Calculated properties

HgBeSi2N4 [I-4] was studied in r²SCAN, where its magnetic moment equals 0.00 μB per formula unit. Within PBEsol, PbRuO3 [Pm-3m] (remark: another spin order may be lower) is found to have a total magnetic moment of 1.21 μB per formula unit. Within r2SCAN+rVV10, SnCdAg2SeS3 [Pc, #7] is found to have a net magnetic moment of 0.00 μB/formula unit. C16H12O11U [P-1, #2] was studied in r2SCAN+rVV10, where its net magnetic moment equals 0.00 μB/formula unit. Co4NiCu3 [R-3m] was studied in PBEsol (remark: another spin order may be lower), where its total spin moment equals 6.84 μB/formula unit. BeCN2 [I-43m] was studied in PBE, where its total magnetic moment per formula unit equals 0.00 μB. Within r²SCAN, palladium antimonide (Pd3Sb) [I-4, #82] is found to have a net moment per formula unit of 0.00 μB. lanthanum gallium silicide (LaGa2Si2) [R-3m, #166] was studied in r²SCAN, where its magnetic moment equals 0.00 μB/formula unit. Y3Sb5O12 [P4mm, #99] was studied in r²SCAN, where its total spin moment equals 0.00 μB per formula unit. ruthenium(III) bromide [R-3, #148] was studied in r2SCAN+rVV10, where its M_tot per f.u. equals 0.00 μ_B. manganese iron antimonide (MnFeSb) [P-62m, #189] was studied in r²SCAN (remark: another spin order may be lower), where its net magnetic moment equals 5.73 μB/formula unit. neodymium promethium nitride (NdPmN2) [R-3m, #166] was studied in r2SCAN+rVV10 (remark: 4f moments left out), where its total magnetic moment equals 0.00 μB per formula unit.